{"compound": "Fe4 Mo6 O24 Zn3", "space_group": "P-1", "method": "r²SCAN+U shifted to the HSE06 gap", "computed onset above band gap [eV]": 0.34, "onset of direct absorption at 10 per μm [eV]": 3.70, "direct absorption at 589 nm [per μm]": 2.4, "efficiency of an ideal solar cell 0.5 μm thick by direct absorption [%]": 20.0}
{"compound": "Cu2MgSnSe4", "space_group": "I-4", "method": "r²SCAN shifted to the HSE06 gap", "computed onset above band gap [eV]": 0.03, "onset of direct absorption at 10 per μm [eV]": 1.75, "direct absorption at 589 nm [per μm]": 35, "efficiency of an ideal solar cell 0.5 μm thick by direct absorption [%]": 30.2}
{"compound": "GST124", "space_group": "R3m", "method": "r²SCAN+rVV10 shifted to the HSE06 gap", "computed onset above band gap [eV]": 0.06, "onset of direct absorption at 10 per μm [eV]": 0.99, "direct absorption at 589 nm [per μm]": 100, "efficiency of an ideal solar cell 0.5 μm thick by direct absorption [%]": 9.3}
{"compound": "O13 Pb4 Pt2 Sb2", "space_group": "Imm2", "method": "r²SCAN shifted to the HSE06 gap", "computed onset above band gap [eV]": 0.89, "onset of direct absorption at 10 per μm [eV]": 2.86, "direct absorption at 589 nm [per μm]": 0.50, "efficiency of an ideal solar cell 0.5 μm thick by direct absorption [%]": 14.2}
{"compound": "K2Pb(BO3)2", "space_group": "R-3m", "method": "r²SCAN shifted to the HSE06 gap", "computed onset above band gap [eV]": 1.42, "onset of direct absorption at 10 per μm [eV]": 4.04, "direct absorption at 589 nm [per μm]": 0.00, "efficiency of an ideal solar cell 0.5 μm thick by direct absorption [%]": 1.4}
{"compound": "Ba1 Bi1 Li3 Sb2 Sr2", "space_group": "Amm2", "method": "r²SCAN shifted to the HSE06 gap with spin–orbit coupling", "computed onset above band gap [eV]": 0.58, "onset of direct absorption at 10 per μm [eV]": 2.09, "direct absorption at 589 nm [per μm]": 11, "efficiency of an ideal solar cell 0.5 μm thick by direct absorption [%]": 21.0}
{"compound": "Na4Y3TiS8", "space_group": "R-3m", "method": "r²SCAN shifted to the HSE06 gap", "computed onset above band gap [eV]": 0.19, "onset of direct absorption at 10 per μm [eV]": 4.37, "direct absorption at 589 nm [per μm]": 0.00, "efficiency of an ideal solar cell 0.5 μm thick by direct absorption [%]": 7.3}
{"compound": "Re4 Si7", "space_group": "Cm", "method": "r²SCAN shifted to the HSE06 gap", "computed onset above band gap [eV]": 0.47, "onset of direct absorption at 10 per μm [eV]": 2.07, "direct absorption at 589 nm [per μm]": 11, "efficiency of an ideal solar cell 0.5 μm thick by direct absorption [%]": 11.2}
{"compound": "C14H12F3NO4", "space_group": "P-1", "method": "r²SCAN+rVV10 shifted to the HSE06 gap", "computed onset above band gap [eV]": 0.04, "onset of direct absorption at 10 per μm [eV]": 3.27, "direct absorption at 589 nm [per μm]": 0.00, "efficiency of an ideal solar cell 0.5 μm thick by direct absorption [%]": 2.3}
{"compound": "C14H12Cl2Cu2N6", "space_group": "C2/c", "method": "r²SCAN+rVV10 shifted to the HSE06 gap", "computed onset above band gap [eV]": 0.32, "onset of direct absorption at 10 per μm [eV]": 2.81, "direct absorption at 589 nm [per μm]": 0.00, "efficiency of an ideal solar cell 0.5 μm thick by direct absorption [%]": 7.5}
{"compound": "Cs1 F6 K1 W1", "space_group": "P-31c", "method": "r²SCAN+U shifted to the HSE06 gap", "computed onset above band gap [eV]": 4.05, "onset of direct absorption at 10 per μm [eV]": 6.47, "direct absorption at 589 nm [per μm]": 0.00, "efficiency of an ideal solar cell 0.5 μm thick by direct absorption [%]": 0.2}
{"compound": "Mn1 O6 Sr2 Ta1", "space_group": "C2/m", "method": "r²SCAN+U shifted to the HSE06 gap", "computed onset above band gap [eV]": 0.44, "onset of direct absorption at 10 per μm [eV]": 4.58, "direct absorption at 589 nm [per μm]": 0.00, "efficiency of an ideal solar cell 0.5 μm thick by direct absorption [%]": 4.5}
{"compound": "Rh1 Sb1 Se4", "space_group": "C2/m", "method": "r²SCAN+rVV10 shifted to the HSE06 gap", "computed onset above band gap [eV]": 0.39, "onset of direct absorption at 10 per μm [eV]": 1.51, "direct absorption at 589 nm [per μm]": 21, "efficiency of an ideal solar cell 0.5 μm thick by direct absorption [%]": 15.2}
{"compound": "Cs1 Hg1 Ho1 Te3", "space_group": "Cmcm", "method": "r²SCAN+rVV10 shifted to the HSE06 gap", "remark": "4f levels left out", "computed onset above band gap [eV]": 0.16, "onset of direct absorption at 10 per μm [eV]": 2.90, "direct absorption at 589 nm [per μm]": 2.6, "efficiency of an ideal solar cell 0.5 μm thick by direct absorption [%]": 24.3}
{"compound": "Ag2 As1 Bi1 S4", "space_group": "Imma", "method": "r²SCAN shifted to the HSE06 gap", "computed onset above band gap [eV]": 1.05, "onset of direct absorption at 10 per μm [eV]": 1.83, "direct absorption at 589 nm [per μm]": 23, "efficiency of an ideal solar cell 0.5 μm thick by direct absorption [%]": 7.2}
{"compound": "Ca1 F6 Nb1", "space_group": "P-1", "method": "r²SCAN shifted to the HSE06 gap", "computed onset above band gap [eV]": 0.11, "onset of direct absorption at 10 per μm [eV]": 2.38, "direct absorption at 589 nm [per μm]": 0.00, "efficiency of an ideal solar cell 0.5 μm thick by direct absorption [%]": 3.3}
{"compound": "Rb2Pb2Se2S", "space_group": "C2/m", "method": "r²SCAN shifted to the HSE06 gap with spin–orbit coupling", "computed onset above band gap [eV]": 0.33, "onset of direct absorption at 10 per μm [eV]": 1.99, "direct absorption at 589 nm [per μm]": 19, "efficiency of an ideal solar cell 0.5 μm thick by direct absorption [%]": 23.1}
{"compound": "Ba1 O6 Os2", "space_group": "P-31m", "method": "r²SCAN shifted to the HSE06 gap", "computed onset above band gap [eV]": 0.36, "onset of direct absorption at 10 per μm [eV]": 2.69, "direct absorption at 589 nm [per μm]": 0.00, "efficiency of an ideal solar cell 0.5 μm thick by direct absorption [%]": 11.3}
{"compound": "Rb2 Se2 Te1 V1", "space_group": "C2/m", "method": "r²SCAN+rVV10 shifted to the HSE06 gap", "computed onset above band gap [eV]": 0.25, "onset of direct absorption at 10 per μm [eV]": 2.68, "direct absorption at 589 nm [per μm]": 0.25, "efficiency of an ideal solar cell 0.5 μm thick by direct absorption [%]": 14.9}
{"compound": "Al1 Bi1 O4", "space_group": "Cmmm", "method": "r²SCAN shifted to the HSE06 gap", "computed onset above band gap [eV]": 0.72, "onset of direct absorption at 10 per μm [eV]": 3.15, "direct absorption at 589 nm [per μm]": 0.15, "efficiency of an ideal solar cell 0.5 μm thick by direct absorption [%]": 12.5}
{"compound": "gold(III) fluoride", "space_group": "R-3c", "method": "r²SCAN shifted to the HSE06 gap", "computed onset above band gap [eV]": 0.73, "onset of direct absorption at 10 per μm [eV]": 2.28, "direct absorption at 589 nm [per μm]": 0.00, "efficiency of an ideal solar cell 0.5 μm thick by direct absorption [%]": 10.4}
{"compound": "Ba1 Nb8 O14", "space_group": "Pbam", "method": "r²SCAN shifted to the HSE06 gap", "computed onset above band gap [eV]": 0.04, "onset of direct absorption at 10 per μm [eV]": 1.67, "direct absorption at 589 nm [per μm]": 29, "efficiency of an ideal solar cell 0.5 μm thick by direct absorption [%]": 26.6}
{"compound": "Eu1 La2 S4", "space_group": "I-42d", "method": "r²SCAN shifted to the HSE06 gap", "computed onset above band gap [eV]": 0.09, "onset of direct absorption at 10 per μm [eV]": 2.23, "direct absorption at 589 nm [per μm]": 3.6, "efficiency of an ideal solar cell 0.5 μm thick by direct absorption [%]": 23.8}
{"compound": "stannite-type CZTS", "method": "r²SCAN shifted to the HSE06 gap", "computed onset above band gap [eV]": 0.02, "onset of direct absorption at 10 per μm [eV]": 2.14, "direct absorption at 589 nm [per μm]": 9.2, "efficiency of an ideal solar cell 0.5 μm thick by direct absorption [%]": 32.4}